Calculated properties

## CaCrF5 (C2/c, #15), (001) face, terminated by a half-occupied layer of CaF, with F beneath
r2SCAN+U results
surface formation energy: 0.9 J m-2

## LaNiAgGe2 (I-4m2)
r²SCAN results
spectral position of the reflectivity minimum: 690 nm
reflectivity at the dip wavelength: 43 %

## Zr5CSb3 (P6_3/mcm, #193)
PBEsol+SOC results
electron-phonon resistivity at 300 K: 140 μΩ cm

## FrSc(SeO4)2 (P-3, #147), Cl dopant on an O site (Cl_O), site 2d at 1/3 2/3 0.13
r2SCAN with HSE06 band edges results
ε(0/-1) − E_v: 3.08 eV
E_c − ε(0/-1): 3.14 eV

## Sc3Rh3GeAs2 (P-62m, #189)
r²SCAN results
Sc 3d electron count per atom (filled states): 1.9
scandium 3d band centre (filled states only, Fermi level at zero): -2.76 eV
Rh 4d electron count per atom (filled states): 8.3
rhodium 4d band centre (filled states only, Fermi level at zero): -2.96 eV
Ge 4s electron count per atom (filled states): 1.4
germanium 4s band centre (filled states only, Fermi level at zero): -9.95 eV

## Fe2IrSi (P4mm, #99)
r²SCAN results
principal component of the electric field gradient at the silicon site: -1.46 ×10²¹ V/m²
η of the EFG at Si: 0.00

## Ba2InUS6 (P2_1/c, #14)
r2SCAN, with HSE06's ε∞ results
static ε_r: 19

## Sr6Mn5O15 (R32)
r2SCAN+U results
computed E_g: 1.6 eV

## ZrSiO4 (I41/amd), Ga substituting for Si, 1 in 6
GGA-PBEsol results
remark: doubtful
M_tot per cell: 0.498 μB
maximum local spin moment: 0.046 μB

## C2H9N2O5PTi (P21/c)
r2SCAN+U+rVV10 results
distance to the convex hull: 38 meV per atom
calculated density: 2.25 g/cm³

## hafnium molybdate (P-3m1, #164)
HSE06+BSE results
E_B of the lowest-lying direct exciton: 1.447 eV
lowest optically allowed excitonic transition energy: 3.632 eV
refractive index at λ = 589 nm from the Bethe–Salpeter equation: 2.039

## FeNb2S6 (Cm, #8), +0.8% uniaxial strain along [010]
rVV10 results
remark: doubtful
hole effective mass (harmonic mean over directions): 2.017 m₀

## Ti4Ni2As3 (Amm2)
r²SCAN results
average partial charge on titanium by Bader partitioning: 1.20 e
average partial charge on nickel by Bader partitioning: -0.28 e
average partial charge on arsenic by Bader partitioning: -1.41 e

## Y2RuZnC (P4/mmm, #123)
PET-OMat-S (machine-learned potential) results
wavenumber of the lowest-lying optical phonon at the Brillouin zone centre (negative if imaginary): 54.83 1/cm

## Nb4AuZnC2 (P-6m2, #187)
r²SCAN results
unscreened Drude plasma energy: 3.71 eV
minimum Drude plasma frequency over polarization directions: 3.29 eV
lowest plasmon energy ħω_pl: 17.32 eV
solar absorptance α_s (opaque): 44 %
visible light transmittance of a 10 nm film: 22 %
width of the energy range where the principal components of Re ε differ in sign: 0.00 eV

## Li3IrPd4Cd4In4 (P4/mmm), (101) surface
r2SCAN+rVV10 results
surface formation energy: 1.2 J m-2